Calculated properties

1. reidite (ZrSiO4) [I41/a]: PBE0 unit-cell volume (Z = 4) 234.5 Å³, volume per atom 9.770 Å³